formula	symmetry	system	functional	remark	highest-frequency Γ mode without LO–TO splitting [cm^-1]
SiSF₂	Pnna, No. 52	-	r2SCAN+rVV10	has imaginary modes; without LO-TO splitting	969
Al2Hf2O7	C2/m	-	r2SCAN meta-GGA	without LO-TO splitting	920
PtNi₂Co₃	P4/mmm, No. 123	-	DFT (PBEsol)	without LO-TO splitting	272
grumiplucite (HgBi₂S₄)	-	-	DFT (PBEsol)	without LO-TO splitting	340
BeCdGe₂As₄	I4̄, No. 82	-	r2SCAN meta-GGA	without LO-TO splitting	470
NiCu₃	Pm3̄m, No. 221	-	r2SCAN meta-GGA	without LO-TO splitting	270
Cu₃NiO(PO₄)₂	P2₁/c, No. 14	-	r2SCAN+U	without LO-TO splitting	1150
Sr2AgSn3	Cm	-	MACE-MPA-0 (machine-learned potential)	without LO-TO splitting	125
Al₅N₂As₂Sb	R3m, No. 160	-	PET-OMAD-S (machine-learned potential)	without LO-TO splitting	687
V3Mn	P4/mmm	-	HSE06 hybrid DFT	without LO-TO splitting	345
InScCu2O2Te2	P4mm	at 15 GPa	HSE06 hybrid DFT	without LO-TO splitting	575
BaSrBiSbO₆	R3, No. 146	-	r2SCAN meta-GGA	without LO-TO splitting	680
Ca₃Al₂N₄	Pnna, No. 52	-	r2SCAN meta-GGA	without LO-TO splitting	768
CuAg₂SnTe₄	I4̄2m, No. 121	-	DFT (PBEsol)	without LO-TO splitting	186
VNiP	Pnma, No. 62	-	r2SCAN meta-GGA	without LO-TO splitting	420
Cs₃Sr₂UTe₆	C2/m, No. 12	-	r2SCAN+rVV10	without LO-TO splitting	148